Compound  Space group  Case  Theory  Average binding energy per inserted H atom [eV]
Hf₂MnIr  Cmcm, no. 63  element: H  DFT (r2SCAN)  0.29